Simulation summary

(NH4)2NaCrF6 (space group Fm-3m); HSE06 hybrid DFT; computed min. direct gap: 5.89 eV
UAcCe<sub>2</sub>O<sub>8</sub> (space group Pmmm, No. 47); HSE06 hybrid DFT; computed min. direct gap: 2.22 eV
SnCuLaSe<sub>2</sub>S (space group Cmcm, No. 63); HSE06 hybrid DFT; computed min. direct gap: 1.97 eV; computed band gap with SOC: 1.78 eV; computed direct band gap with SOC: 1.94 eV
Ag<sub>4</sub>TeSe<sub>2</sub> (space group P1, No. 1); HSE06 hybrid DFT; computed min. direct gap: 1.03 eV; computed band gap with SOC: 0.84 eV; computed direct band gap with SOC: 0.97 eV
UP2O7 (space group P1); HSE06 hybrid DFT; computed min. direct gap: 3.45 eV
BaAs<sub>3</sub>F<sub>15</sub> (space group P2<sub>1</sub>2<sub>1</sub>2<sub>1</sub>, No. 19); r2SCAN meta-GGA; computed min. direct gap: 6.01 eV
NaLiCrCl6 (space group P312); HSE06 hybrid DFT; computed min. direct gap: 0.75 eV
RhLi<sub>2</sub>NaF<sub>6</sub> (space group R3, No. 146); HSE06 hybrid DFT; computed min. direct gap: 4.72 eV; computed band gap with SOC: 4.62 eV; computed direct band gap with SOC: 4.64 eV